DFT results

crystal & theory & remark & electron barrier [eV] & hole barrier [eV] \\
\hline
ScRh$_3$/AlGaN$_2$(10-10) Schottky junction & r2SCAN with HSE06 band edges & this method failed its lab check & 2.06 & 2.12 \\